{"formula": "TaLuN2O", "sg": "Fmm2, no. 42", "xc": "LDA", "unit-cell volume (Z = 8) [Å³]": 471.1}
{"formula": "InCo6O8", "sg": "Fm-3m, no. 225", "xc": "PBEsol", "unit-cell volume (Z = 4) [Å³]": 704.2}